r2SCAN meta-GGA run on magnesium germanium nitride (I-42d) finished: m_h* along the heaviest direction = 1.39 m0, splitting between the top two valence bands at the VBM = 0.17 eV, closest approach in energy of the next band to the lowest conduction band in the vicinity of the CBM = 0.70 eV, minimum energy spacing between the highest and second-highest valence bands near the band edge = 0.08 eV
HSE (33% exact exchange) defect energies in mass action run on InP, doped with 10^17.3 cm⁻³ Mg, grown at 950 °C with anion share 0 finished: log₁₀ of the valence-band hole concentration in cm⁻³ = 17.23
r2SCANh run on BaLu2ZnO5 (Imm2) finished: calculated E_g (direct) = 4.32 eV, mass density = 8.71 g/cm^3, energy relative to competing phases = 34 meV atom⁻¹
isotropic Eliashberg theory in r2SCAN run on CdTcZr2 (P4/mmm) finished: r2SCAN-based critical temperature within the isotropic Migdal–Eliashberg formalism = 4.9 K